Simulation summary

crystal, symmetry, method, result
ThP2, Pnma, r²SCAN, mass density 7.39 g cm⁻³; ΔE vs. competing phases 31 meV per atom; cohesive energy 5.48 eV per atom; total DOS at the Fermi energy 0.10 per eV per atom
LiV2H6, I4/mmm, r²SCAN, enthalpy of formation -0.3 eV per atom